First-principles data

formula & space group & method & energy above the convex hull [meV/atom] & crystal binding energy relative to isolated atoms [eV/atom] & D(E$_F$) [per eV per atom] & bare electronic specific heat coefficient γ [mJ/(mol K²)] & ρ [g/cc] \\
\hline
Pd3AgS & Pma2 & r2SCAN & 65 & 3.80 & 0.47 & 5.55 & 8.71 \\
YScS$_2$ & R3m & r2SCAN & 31 & 5.68 & 0.20 & 1.92 & 4.18 \\